Calculated properties

HSE06 run on TlLu3Sc4O12 [Pm] finished: net magnetization = 0.00 μ_B/atom
PBE run on tetragonal LaNiGeH [I41md] finished: volume = 16.2 Å^3/atom
PBEsol, quasi-harmonic to first order run on CrB-type HfAl finished: average linear thermal expansion coefficient at 300 K (PBEsol) = 8.4 10⁻⁶/K, average α_L (PBEsol, 300–1000 K) = 9.0 10⁻⁶/K, thermodynamic Gruneisen parameter γ_th from PBEsol at T = 300 K = 1.47, (∂P/∂T)_V at 300 K from PBEsol = 3.05 MPa/K
LDA run on Ge4SSe3 [Pm], at 4 GPa (remark: doubtful: the gap is so narrow that the bands may be crossed or inverted) finished: computed E_g^dir = 0.657 eV
r2SCAN+D3(BJ) run on monoclinic In4Se3S [Cm], two-dimensional crystal, 1 layer finished: cleaving energy = 0.25 J/m2
r2SCAN+D4 run on WMo2O9 [Amm2] finished: mass density = 5.48 g/cm^3, energy above the lowest-energy combination of other phases = 64 meV/atom, density of states at the Fermi energy = 0.07 per eV per atom
B3LYP run on monoclinic Hf2GeSiO8 [C2/m] finished: computed bandgap energy = 3.76 eV
r2SCAN run on delafossite copper indium oxide [R-3m] finished: electronic dielectric constant = 4.99, lowest optical phonon frequency = 128 1/cm, maximum zone-center phonon frequency with LO-TO splitting = 715 1/cm, summed width of the hyperbolic frequency windows = 225 1/cm